Simulation summary

| Formula | Space group | Theory | Unit-cell volume [Å³] | Number of formula units Z |
|---|---|---|---|---|
| lead metasilicate (PbSiO3) | Pmmn | rev-vdW-DF2 | 140.5 | 2 |